Within r2SCAN+rVV10, Pb_Pd (site 1 of 2) in Fe5PtPd2Ni2 in P4mm, No. 99 (25% Pb substitution) is found to have a density of states within about 0.4 eV of the Fermi level of 0.658 states/eV per atom, a spin polarisation near the Fermi level of -55.47 %, a net spin moment of the cell of 34.46 μB and a largest spin moment on one atom of 3.218 μB.
Within HISS, neutral V_Pd (site 2 of 3) in La2Pd4NiSb3 in P-4m2, No. 115 (simulation box of 30 atoms) is found to have a density of states within about 0.4 eV of the Fermi level of 0.434 states/eV per atom.
A neutral S vacancy (next to 2 In and 2 Sc) in ScIn2S4 in Imma (28-atom cell) was studied in r2SCAN+SOC, where its density of states within about 0.4 eV of the Fermi level equals 0.307 states/eV per atom.
Neutral N_i in MgRuAs in Pnma, No. 62 (simulation box of 24 atoms) was studied in r2SCAN-L, where its density of states within about 0.4 eV of the Fermi level equals 0.419 states/eV per atom.